Computed values

## K2CePd3S6 [Fmmm]
r2SCAN+rVV10 results
electron band mass: 10.00 m0

## rhombohedral Na4Tl4Al6Si6O24BrF [No. 146]
r2SCAN results
magnetic moment: 0.00 μ_B/atom

## tetragonal CaCuAl3 [No. 107]
r2SCAN results
formation enthalpy: -0.33 eV atom⁻¹

## orthorhombic Nb4Pt [No. 69]
HSE06 results
cell volume per atom: 17.2 Å^3/atom

## BiCd2O2(AsO4) [Cmc21]
HSE06 results
ion-clamped dielectric constant: 3.91
optical index n: 1.98
Δn: 0.119
reflectance R (hν < E_g): 0.108
α_e: 16.6 Å³ per formula unit

## rhombohedral Li4DyHo3S8 [No. 166]
r2SCAN results
distance to the convex hull: 0.0 meV atom⁻¹
density ρ: 4.84 g cm⁻³

## Mg5BeSSe5 [R3]
evGW0@r2SCAN results
computed VBM–CBM gap: 4.79 eV

## a-SiAsSe (atomic ratio Si:As:Se = 45:25:30)
r2SCAN+rVV10 results
remark: a learned potential made the glass
isochoric specific heat capacity from harmonic phonons at 100 K: 0.230 J g⁻¹ K⁻¹
isochoric specific heat capacity from harmonic phonons at 150 K: 0.302 J g⁻¹ K⁻¹
isochoric specific heat capacity from harmonic phonons at 200 K: 0.349 J g⁻¹ K⁻¹
isochoric specific heat capacity from harmonic phonons at 250 K: 0.379 J g⁻¹ K⁻¹
isochoric specific heat capacity from harmonic phonons at 300 K: 0.398 J g⁻¹ K⁻¹
isochoric specific heat capacity from harmonic phonons at 400 K: 0.420 J g⁻¹ K⁻¹

## CaLa2HfO6 [R3]
r2SCAN results
highest thickness-shear piezoelectric coupling K²: 6.0 %
highest e_31,f under substrate clamping: 0.46 C/m²
max. energy harvesting FoM: 1.0 GPa

## (20-1) monoclinic Y2Bi2O surface [No. 12]
r2SCAN+rVV10 results
surface formation energy: 0.64 J m-2

## a-InGaZnO4, substitutional Sn impurity at the Zn site
HSE06 results
remark: this method missed its lab check; a learned potential made the glass
standard deviation over sites of the vertical charge transition level above the VBM, charge 0 to +1: 0.43 eV

## orthorhombic SrNaN [No. 63]
optB88-vdW results
formation enthalpy: -0.31 eV atom⁻¹

## Li2VF6 [P42/mnm], at 300 K
r2SCAN+U results
50% quantile of the κ_L-weighted phonon frequency distribution for a 100 nm grain size: 91 cm⁻¹
90% quantile of the κ_L-weighted phonon frequency distribution for a 100 nm grain size: 292 cm⁻¹

## hexagonal close-packed thulium
r2SCAN results
Fermi-level DOS projected onto Tm 5d orbitals (per eV per Tm atom): 0.75

## ReSi [P213]
r2SCAN results
optical dielectric constant (real part, 633 nm): 14
absorptive part ε_2 of the complex permittivity for 633 nm light: 10

## a-Bi–Pb–Zn–O (27.2 at.% Bi, 10.4 at.% Pb, 5.6 at.% Zn and 56.8 at.% O)
r2SCAN+rVV10 results
remark: a learned potential made the glass; the cells have voids
minimum thermal conductivity κ_min at 300 K from the Cahill model: 0.37 W/mK
high-temperature minimum thermal conductivity (Cahill model): 0.38 W/mK
compressional wave velocity: 2.33 km/s
shear wave speed: 1.26 km/s